Simulation summary

| compound | symmetry | theory | result |
|---|---|---|---|
| AuY₂Si₃ | Fddd | DFT-r2SCAN | conventional cell volume 1904 Å³; number of formula units Z 16 |
| LiGeTe₂ | P1̄ | r²SCAN+rVV10 | unit cell volume (24 atoms) 683.5 Å³; volume per atom 28.48 Å³ |
| AlNiBaSi₂ | Imm2 | DFT-r2SCAN | unit cell volume (Z = 2) 191.5 Å³ |
| Bi3ScS6 | R-3 | r²SCAN+rVV10 | volume of the conventional unit cell (hexagonal axes, 60 atoms) 1562 Å³; volume per atom 26.04 Å³ |
| MgZn3SSe3 | P3m1 | SCAN+rVV10 | volume of the conventional unit cell 178.9 Å³; number of atoms in the cell 8 |
| MoWS₄ | Pmma | r²SCAN+rVV10 | unit-cell volume 217.2 Å³; number of atoms in the cell 12 |
| MgTe | F-43m | vdW-DF3-opt2 | unit-cell volume (8 atoms) 270.9 Å³ |
| Sn₂Pb₄S₂TeSe₃ | Cm | DFT-PBEsol | unit cell volume (24 atoms) 660.3 Å³ |